Computed values

monolayer MoSe2 on graphite by r²SCAN+rVV10 -> unrelaxed work of adhesion 0.327 J m-2, monolayer–substrate separation 3.543 Å, WF of the contact 4.297 eV, change in E_vac after adding the 2D layer 0.218 eV
Os (10-10)/monolayer SnSe junction by r²SCAN+rVV10 (remark: the sheet didn't stay whole) -> unrelaxed work of adhesion 3.30 J m-2, monolayer–substrate separation 1.99 Å, WF of the contact 5.18 eV, change in E_vac after adding the 2D layer -0.837 eV